First-principles data

Compound; Space group; Theory; Partial DOS of Ba 5d states at E_F per eV and Ba atom; Partial DOS of Sr 4d states at E_F per eV and Sr atom; Partial DOS of Ca 3d states at E_F per eV and Ca atom
monoclinic Ba4SrCa; P2/m, No. 10; r²SCAN; 1.01; 0.57; 0.52